DFT results

Within DFT-r2SCAN, Sr₄In₄AsP₃ (Pm) is found to have a unit cell volume of 338.3 Å³ and a number of formula units Z of 1.
Within DFT-PBE, hcp V (P6₃/mmc) is found to have a unit cell volume (2 atoms) of 27.83 Å³.
Within DFT-r2SCAN, SrLa3Al4O12 (P4/mmm) is found to have a unit cell volume (20 atoms) of 218.0 Å³.
Tl2Mn2ZrS4 (C2/m) was studied in DFT-r2SCAN, where its unit cell volume (18 atoms) equals 400.0 Å³ and its volume per atom equals 22.22 Å³.